We ran r²SCAN on V6Mo5Sb [Immm] and found that its average interband dielectric loss factor ε″ over the 800–2500 nm band is 62.
We ran r²SCAN on Fe$_{3}$Ge [I4/mmm] and found that its average interband dielectric loss factor ε″ over the 800–2500 nm band is 23.
When NbVGe4 [C2/m] is calculated with r²SCAN, the average interband dielectric loss factor ε″ over the 800–2500 nm band is 27.
When Zr3Rh2Ga4 [P-6] is calculated with r²SCAN, the average interband dielectric loss factor ε″ over the 800–2500 nm band is 35.
When RuAgAs [P4/nmm] is calculated with r²SCAN, the average interband dielectric loss factor ε″ over the 800–2500 nm band is 12.
We ran r²SCAN on Ti$_{2}$NiIr$_{2}$AuAl$_{2}$ [P-4m2] and found that its average interband dielectric loss factor ε″ over the 800–2500 nm band is 32.
We ran r²SCAN on Rh$_{2}$PtB$_{2}$ [Cc] and found that its average interband dielectric loss factor ε″ over the 800–2500 nm band is 34.
We ran r²SCAN on Ta3VB8 [P6/mmm] and found that its average interband dielectric loss factor ε″ over the 800–2500 nm band is 45.
We ran r²SCAN on CeCr2Si2C [P4/mmm] and found that its average interband dielectric loss factor ε″ over the 800–2500 nm band is 32.
We ran r²SCAN on Ru5GaGe4 [P4/mmm] and found that its average interband dielectric loss factor ε″ over the 800–2500 nm band is 16.
We ran r²SCAN on LaIr$_{4}$Si$_{2}$ [P4$_{2}$/mnm] and found that its average interband dielectric loss factor ε″ over the 800–2500 nm band is 21.
When CaGaGe [Imm2] is calculated with r²SCAN, the average interband dielectric loss factor ε″ over the 800–2500 nm band is 20.